Simulation summary

| Compound | Symmetry | Functional | Remark | Result |
|---|---|---|---|---|
| La2PtO4 | No. 64 | r²SCAN | - | unit-cell volume 427.3 Å³; number of atoms in the cell 28; volume per atom 15.26 Å³ |
| Ti3Ir2Ge3 | P-62m | PBEsol | - | unit-cell volume 124.1 Å³; number of formula units Z 1 |
| BaPdO3 | No. 186 | PBEsol | - | unit-cell volume (10 atoms) 148.1 Å³ |
| ferroelectric LiNbO3 | - | r²SCAN | - | unit-cell volume (hexagonal axes, Z = 6) 323.6 Å³ |
| K2Ga4O7 | No. 162 | r²SCAN | - | unit-cell volume 154.6 Å³; number of atoms in the cell 13 |
| Mn2Co2Al7 | No. 12 | BEEF-vdW | doubtful | unit-cell volume 299.3 Å³; number of atoms in the cell 22 |
| MgZr4N5 | No. 12 | r²SCAN | - | unit-cell volume 235.6 Å³; number of formula units Z 2 |
| wurtzite CdTe | No. 186 | PBEsol | - | unit-cell volume (Z = 2) 137.4 Å³ |
| RuAl5 | P2/m | WC | - | unit-cell volume (Z = 1) 90.53 Å³ |
| SbPO4 | No. 63 | SevenNet-l3i5 (machine-learned potential) | - | unit-cell volume 345.8 Å³; number of formula units Z 4 |
| K2LiGaAs2 | No. 72 | r²SCAN+rVV10 | - | unit-cell volume 588.7 Å³; number of formula units Z 4; volume per atom 24.53 Å³ |
| CaHgPo2 | No. 166 | r²SCAN+rVV10 | - | unit-cell volume (hexagonal axes) 393.8 Å³; number of formula units Z 3 |
| Ti2VRuN4 | No. 187 | r²SCAN | - | unit-cell volume (8 atoms) 75.72 Å³ |
| Cu4Sc4Se7S | No. 44 | r²SCAN | - | unit-cell volume (32 atoms) 762.0 Å³; volume per atom 23.81 Å³ |
| La2CuGaSb | P4/mmm | r²SCAN | - | unit-cell volume (Z = 1) 140.3 Å³ |
| Y4SiGeS2 | No. 119 | PET-OMat-S (machine-learned potential) | - | unit-cell volume 371.8 Å³; number of formula units Z 2; volume per atom 23.24 Å³ |
| CdGeAs2 | No. 115 | PET-OMat-S (machine-learned potential) | - | unit-cell volume 106.5 Å³; number of formula units Z 1 |
| P4S7 | P21/c | r²SCAN+rVV10 | - | unit-cell volume (44 atoms) 1045 Å³ |
| Sr2Rh3Al | No. 166 | PBEsol | - | unit-cell volume (hexagonal axes) 336.9 Å³; number of atoms in the cell 18 |
| C5H7CdCl2NO2 | No. 19 | r²SCAN+rVV10 | - | unit-cell volume 871.9 Å³; number of formula units Z 4 |
| CdHgSeS | No. 9 | PBEsol | - | unit-cell volume 427.1 Å³; number of formula units Z 4; volume per atom 26.69 Å³ |
| Ti4S7Te | No. 160 | PET-MAD-S 1.6 (machine-learned potential) | - | unit-cell volume (hexagonal axes) 744.5 Å³; number of formula units Z 3 |
| TiHfMoSi6 | P2 | r²SCAN | - | unit-cell volume 129.5 Å³; number of atoms in the cell 9 |
| Sr2In | No. 189 | PET-OMAD-S (machine-learned potential) | - | unit-cell volume 348.3 Å³; number of formula units Z 3 |
| RbLi2CuSe2 | No. 107 | PBEsol+D3 | - | unit-cell volume (12 atoms) 284.3 Å³ |
| HfMoTi2S8 | No. 156 | r²SCAN+rVV10 | - | unit-cell volume (12 atoms) 235.4 Å³ |
| GeNbCl6F2 | No. 12 | r²SCAN+rVV10 | - | unit-cell volume (Z = 4) 990.0 Å³ |
| Rb6Cd8O11 | No. 14 | r²SCAN | - | unit-cell volume 947.0 Å³; number of formula units Z 2 |
| Bi2MnCl8 | C2/m | r²SCAN+U+rVV10 | - | unit-cell volume (22 atoms) 554.6 Å³ |
| Ta3NbSe8 | No. 164 | rVV10 | - | unit-cell volume (12 atoms) 275.4 Å³ |
| Mg4ZnO5 | No. 87 | r²SCAN | - | unit-cell volume 186.8 Å³; number of formula units Z 2 |
| Tl2BiInO4 | No. 15 | r²SCAN+rVV10 | - | unit-cell volume 596.5 Å³; number of atoms in the cell 32 |